First-principles data

Formula & Symmetry & Case & Method & Mean lattice thermal conductivity in r2SCAN at 300 K [W/(m K)] & Lattice thermal conductivity in its worst direction at 300 K by the Boltzmann equation in r2SCAN [W/(m K)] & Ratio of the best direction's lattice thermal conductivity to the worst's at 300 K by the Boltzmann equation in r2SCAN & Mean width of the phonons, as a share of their frequency, at 300 K by the Boltzmann equation in r2SCAN [%] & Share of the lattice thermal conductivity that is tunnelling between modes at 300 K by the Boltzmann equation in r2SCAN [%] \\
\hline
CdInPS & R3m & temperature: 300 & Boltzmann equation in r2SCAN & 18.4 & 17.90 & 1.04 & 0.64 & 0.30 \\